Calculated properties

(001) Ruddlesden–Popper Sr₃Ti₂O₇ surface in I4/mmm
functional: r²SCAN+rVV10
surface semilocal ionisation energy: 4.04 eV
surface semilocal electron affinity: 1.68 eV

Mg2ZnTe3 in Cc, (010) surface
functional: r²SCAN
surface semilocal ionisation energy: 5.93 eV
surface semilocal electron affinity: 3.34 eV

(01-12) InAlF₆ surface in R-3
functional: r²SCAN+rVV10
remark: about 0.4 eV less on a face of like energy
surface semilocal ionisation energy: 11.29 eV
surface semilocal electron affinity: 5.05 eV

(110) CdBeTe₂ surface in I-42d
functional: r²SCAN+rVV10
surface semilocal ionisation energy: 5.42 eV
surface semilocal electron affinity: 3.22 eV

AgInSnSe4 in I-4, (100) surface
functional: r²SCAN+rVV10
remark: about 0.5 eV less on a face of like energy
surface semilocal ionisation energy: 6.57 eV